First-principles data

DFT-r2SCAN predicts that NaUP3O11 in #14 has an electric field gradient (EFG) Vzz at sodium nuclei of -0.72 ×10²¹ V/m², an asymmetry parameter of the electric field gradient at Na of 0.64, a modulus of the sodium nuclear quadrupole coupling e²Qq/h of 1.82 MHz, a highest ν_NQR(Na) of 0.971 MHz, an electric field gradient (EFG) Vzz at uranium nuclei of 98.4 ×10²¹ V/m² and an asymmetry parameter of the electric field gradient at U of 0.08. DFT-PBEsol predicts that Mn3Ni5 in #65 (uniaxial strain ε = +2% along [010]) has an average DOS within approximately ±0.2 eV of the Fermi level of 0.811 states/eV per atom, a near-EF spin polarization of 16.24 %, a largest local spin magnetic moment μ_spin of 3.309 μ_B, a strain energy per atom of 1.425 meV atom⁻¹ and a stress along the uniaxial loading direction (positive for tension) of 2.227 GPa. HSE06 + SOC predicts that the magnesium telluride–Hg0.625Mg0.375Te heterointerface on CdTe(001) has a conduction band offset of Hg0.625Mg0.375Te with respect to MgTe of -1.419 eV, a valence band offset of MgTe with respect to Hg0.625Mg0.375Te of -0.748 eV, a calculated bandgap of MgTe of 2.935 eV and a calculated bandgap of Hg0.625Mg0.375Te of 0.767 eV. r²SCAN+rVV10 predicts that Ti2CBi in Pmmn has a worst-axis ρ0λ of 92.2 ×10⁻¹⁶ Ω m². DFT-r2SCAN predicts that ordered Rb0.5K0.5CdAs in #164 (fixed RbKCd2P2 cell) (remark: without LO-TO splitting) has an ω_max(Γ) of 230 cm-1. DFT-r2SCAN predicts that Cu2HgSnTeS3 in #8 has a real part of the dielectric function at 633 nm of 7.5 and an imaginary dielectric function ε2(633 nm) of 6.1. r²SCAN shifted to the HSE06 gap + SOC predicts that PbS2 in Pnnm has a refractive index for 589 nm light polarised parallel to the a-axis of 3.43, an index of refraction for b-polarized light (589 nm) of 2.74 and a refractive index nc at 589 nm of 3.19. DFT-r2SCAN gives La3BiO6 in R-3 a ρ of 6.61 g cm⁻³, a ΔE vs. competing phases of 56 meV atom⁻¹ and a cohesive energy of 6.17 eV per atom. r²SCAN+rVV10 predicts that NbNi2Te2Se in #11 has a free-carrier plasma energy without interband screening of 1.77 eV, a lowest unscreened intraband plasma energy over electric-field directions of 0.56 eV, an energy of the lowest-lying plasmon of 18.41 eV, an opaque-surface solar absorptance α_sol of 56 %, a light transmittance τv of a 10 nm layer of 28 % and a spectral width of the hyperbolic regime of 0.00 eV. DFT-r2SCAN predicts that CaZn4Sn3 in P4/mmm has an Im ε_inter at ħω = 3 eV of 21 and an Im ε_inter at ħω = 5 eV of 4.3. r²SCAN+rVV10 predicts that Rb2Sc2NpS6 in #12 has a magnetic moment per atom of 0.00 μ_B/atom. DFT-r2SCAN gives LaRhAg in #63 a free-carrier plasma energy without interband screening of 3.39 eV, a lowest unscreened intraband plasma energy over electric-field directions of 2.70 eV, an energy of the lowest-lying plasmon of 10.95 eV, a negative of the ratio of the real to the imaginary part of the permittivity at 633 nm of 0.09, an opaque-surface solar absorptance α_sol of 44 % and a light transmittance τv of a 10 nm layer of 28 %.